First-principles data

| Formula | Space group | Functional | Result |
|---|---|---|---|
| Mn3Cu3SiP2 | P-62m | r2SCAN meta-GGA | cell volume V (Z = 1) 119.2 Å³; volume per atom 13.25 Å³ |
| L12 VIr3 | - | DFT (PBEsol) | cell volume V 54.62 Å³; number of formula units Z 1; volume per atom 13.65 Å³ |